Simulation summary

Formula  Symmetry  Case  Theory  Remark  Result
orthorhombic HfSi2N4  Cmce  -  DFT-r2SCAN  -  density 6.45 g/cm³; energy above competing phases 222 meV/atom; cohesive energy 6.24 eV/atom
zinc oxide (ZnO)  -  Li–Ag defect pair (Li_Zn–Ag_Zn)  PBE0  Li_Zn probably holds its hole too weakly here  binding energy (positive if they attract) (Ag_Zn(+1) + Li_Zn(-1) → Ag_Zn–Li_Zn(0)) 0.59 eV; binding energy (positive if they attract) (Ag_Zn(0) + Li_Zn(-1) → Ag_Zn–Li_Zn(-1)) 0.19 eV; binding energy (positive if they attract) (Ag_Zn(-1) + Li_Zn(-1) → Ag_Zn–Li_Zn(-2)) -0.43 eV
monoclinic Cu2In2TeS3  C2  In on the Cu site  r2SCAN with HSE06 band edges  further charges may be stable  emission width at 300 K (hole capture at charge 0) 0.26 eV
monoclinic lead hafnium oxide (PbHfO4)  P2/c  neutral O vacancy, O-rich  DFT-r2SCAN  -  formation energy 2.54 eV
Zr4O5N2  P1  -  DFT-r2SCAN  -  energy above hull 7 meV/atom; cohesive energy 7.36 eV/atom; density 5.97 g/cm³
orthorhombic PNO  I212121  -  DFT-HSE06  -  calculated smallest direct gap 7.223 eV
cubic V6SiP  Pm-3  -  DFT-r2SCAN  -  bulk modulus 215 GPa
monoclinic ZrO2  -  Ga_i diffusion, 1+ charge state  RPA+ on r2SCAN's orbitals  this method missed its lab check  migration barrier (along [1 0 1]) 2.73 eV
Ti8PdNi3  P4/mmm  neutral Ni vacancy (site 2 of 2), 48-atom cell, from the pure elements  SevenNet-l3i5 (machine-learned potential)  -  formation energy 1.61 eV
rhombohedral strontium calcium iodide (Sr3CaI8)  R-3m  -  DFT-HSE06  -  calculated band gap 4.50 eV
orthorhombic La6Fe2Zn intermetallic  Immm  -  DFT-r2SCAN  -  resistivity times mean free path along worst axis 43.1 ×10⁻¹⁶ Ω m²; spin polarisation of current 14 %
tetragonal MgZrIrPt intermetallic  I-4m2  -  DFT-r2SCAN  -  absorption of a small sphere in water (400 to 700 nm) 17 μm²/μm³; absorption of a small sphere in water (700 to 1350 nm) 3.5 μm²/μm³
orthorhombic Hf2Zn3In intermetallic  Fmmm  -  DFT-r2SCAN  -  states at the Fermi level 0.41 per eV per atom
rutile IrO2  -  substitutional vanadium impurity at the Ir site, 1 out of 8  DFT-r2SCAN  doubtful  net spin moment of the cell 1.781 μB
orthorhombic scandium aluminum nitride (ScAlN2)  Pmc21  Sc vacancy, optimal growth conditions for forming the defect  r2SCAN with HSE06 band edges  -  formation energy with Fermi level at valence band top (charge +3) 2.62 eV; formation energy with Fermi level at valence band top (charge +2) 3.48 eV; formation energy with Fermi level at valence band top (charge 0) 6.42 eV; formation energy with Fermi level at valence band top (charge -1) 7.79 eV; formation energy with Fermi level at valence band top (charge -2) 9.44 eV; formation energy with Fermi level at valence band top (charge -3) 11.51 eV
tetragonal scandium silicide (Sc3Si2)  P4/mbm  -  DFT-r2SCAN  -  states at the Fermi level 0.75 per eV per atom
rhombohedral scandium indium telluride (ScInTe2)  R3m  -  r2SCAN+rVV10  -  shear modulus 21.7 GPa; Young's modulus 54.2 GPa; Poisson ratio 0.25; density 5.67 g/cm³; hydrostatic bulk modulus 35.8 GPa; universal anisotropy index 0.12
triclinic SrY2Si3O10  P-1  p-type carriers  r2SCAN with spin–orbit coupling  The holes are so heavy that they may hop rather than move in bands, which the calculation assumes  highest power factor over relaxation time (300 K) 5.6 ×10¹⁰ W/(m K² s); highest power factor over relaxation time (600 K) 6.9 ×10¹⁰ W/(m K² s); highest power factor over relaxation time (900 K) 7.5 ×10¹⁰ W/(m K² s)
monoclinic Y2Mn3Sb3O14  C2/m  -  r2SCAN+U  -  effective density of valence states at 300 K 9.2e+19 per cm³; distance to the next valence band of its spin 0.30 eV; distance to the valence top of the other spin 0.46 eV
CuRh2Se4  I41/amd  Pt substituting for Rh, 1 in 8  DFT-r2SCAN  -  density of states within about 0.4 eV of the Fermi level 0.419 states/eV per atom
orthorhombic LaFe2Al8 intermetallic  Pbam  -  DFT-r2SCAN  -  electrons per atom (filled shells, Al 3p) 2.1; band centre from the Fermi level (filled shells, Al 3p) -3.63 eV
Im-3m Li(111) on Fddd RuGa2(001), fit 2  -  -  r2SCAN+rVV10 with HSE06 band edges  this method failed a lab check: a barrier's change between two metals on one substrate  electron barrier 0.873 eV; hole barrier -0.284 eV
monoclinic barium scandium antimonide (Ba3ScSb3)  P21/c  -  r2SCAN+rVV10  -  bulk modulus 31 GPa
orthorhombic rubidium uranium niobium oxide (RbUNbO6)  Imma  -  DFT-r2SCAN  -  energy above hull 31 meV/atom; cohesive energy 6.27 eV/atom; density 5.44 g/cm³; formation energy with spin-orbit coupling -3.000 eV/atom
monoclinic SrRhZn11 intermetallic  C2/m  -  DFT-r2SCAN  -  states at the Fermi level per eV per atom of its element (Sr 4d) 1.06; states at the Fermi level per eV per atom of its element (Rh 4d) 0.55; states at the Fermi level per eV per atom of its element (Zn 3d) 0.009
MgHgSe2  P3m1  interstitial H, in the growth that favours it most  r2SCAN+rVV10 with HSE06 band edges  -  formation energy with Fermi level in mid gap 1.15 eV
tetragonal BaMn2AsP  I4mm  -  r2SCAN shifted to the HSE06 gap  -  refractive index at 589 nm (across c) 3.64; refractive index at 589 nm (along c) 3.98
tetragonal LaRh2B2C  I4/mmm  -  DFT-HSE06  -  formation energy -0.72 eV/atom
Fm-3m TaN(100) on P63/mmc BaAgP(10-10)  -  -  r2SCAN+rVV10 with HSE06 band edges  this method failed a lab check: a barrier's change between two metals on one substrate  electron barrier 0.30 eV; hole barrier 0.43 eV
trigonal LaYAl2In2 intermetallic  P-3m1  -  DFT-PBEsol  -  lowest optical phonon at the zone centre (negative if imaginary) 57.03 cm⁻¹; resistivity from phonons at 300 K (in the basal plane) 57.58 μΩ cm; resistivity from phonons at 300 K (along c) 62.34 μΩ cm; electron-phonon coupling constant λ 0.802; electrons' mean free path at 300 K 3.796 nm
tetragonal V5WCr4 intermetallic  P4/mmm  -  DFT-r2SCAN  -  elastic constant (C11) 292 GPa; elastic constant (C12) 63.4 GPa; elastic constant (C13) 84.9 GPa; elastic constant (C33) 288 GPa; elastic constant (C44) 43.9 GPa; elastic constant (C66) 51.2 GPa
triclinic RbSnSe2S  P-1  -  r2SCAN+rVV10  -  energy above hull 2 meV/atom; cohesive energy 3.36 eV/atom; density 4.35 g/cm³; formation energy with spin-orbit coupling -0.806 eV/atom